compound, space group, theory, E_hull [meV/atom], mass density [g/cm³], heat of formation with spin-orbit effects included [eV/atom]
F8MnNa2Tl, "C2/m, monoclinic", r²SCAN+U, 29, 4.55, -2.615